Computed values

compound  symmetry  theory  lowest zone-centre optic mode frequency (negative when imaginary) [1/cm]
As1 Ga1 In2 N2  P3m1, trigonal  PET-OMAD-S (machine-learned potential)  39.56
Ag2 Mg1 Si1 Te4  I-42m, tetragonal  HSE06  37.45